Compound; Space group; Method; Remark; Result
InTe2; C2/m, monoclinic; vdW-DF2; doubtful: this method may have relaxed the cell to another structure than the given one; unit cell volume (Z = 4) 453.1 Å³
fcc Au; -; PBE; -; "unit cell volume 72.92 Å³; number of atoms in the cell 4"
B1 SrO; -; optB88-vdW; -; "unit cell volume (8 atoms) 137.8 Å³; volume per atom 17.22 Å³"
Cu2FeCl4; I-42m, tetragonal; PBEsol; -; "unit cell volume 291.5 Å³; number of atoms in the cell 14; volume per atom 20.82 Å³"
TiFe2Ni; P4/mmm; r²SCAN; -; unit cell volume (Z = 1) 48.76 Å³
Ca2Zr3O8; C2/m, monoclinic; r²SCAN; -; "unit cell volume 372.1 Å³; number of formula units Z 2"
V2NiSi2; Immm; r²SCAN; -; unit cell volume (10 atoms) 124.7 Å³
K6FeW2O12; C2/m, monoclinic; r2SCAN+U; -; unit cell volume (Z = 4) 1488 Å³
HfTiS4; P-4m2; PBE; -; "unit cell volume 116.9 Å³; number of formula units Z 1"
CO2-III; Cmce; r2SCAN+D3(BJ); doubtful: two programs disagree under rVV10; unit cell volume (Z = 4) 167.2 Å³
Mg2SnSe4; I-42m, tetragonal; r²SCAN; -; "unit cell volume (Z = 2) 405.8 Å³; volume per atom 28.98 Å³"
Zr3Nb5Cu4; P4/mmm, tetragonal; r²SCAN; -; unit cell volume (Z = 1) 205.1 Å³